We ran r2SCAN meta-GGA on Y₃Ni₄B₄C₃ (I4/mmm, tetragonal) and found that its Vzz at the Ni nucleus is 2.99 ×10²¹ V/m², its electric field gradient asymmetry η at the nickel nucleus is 0.13, its unsigned quadrupole coupling constant (QCC) of Ni is 11.7 MHz and its highest nuclear quadrupole resonance frequency of nickel is 5.87 MHz.